Calculated properties

When CdBeS2 (I-42d, no. 122) (carriers: holes) is calculated with a model fitted to full electron-phonon transport (PBEsol, on bands fitted to HSE06's, with spin-orbit coupling), the best power factor with holes, as a mean over directions, by a model fitted to full matrix elements is 6.7 μW/(cm K²).